DFT results

DFT-r2SCAN gives La7O7(O3)(O2)3 [Cm] (remark: the magnetic order is undecided) a total magnetic moment of 1.00 μB/formula unit.
DFT-r2SCAN gives TlP [F-43m] a total magnetic moment of 0.00 μB/formula unit.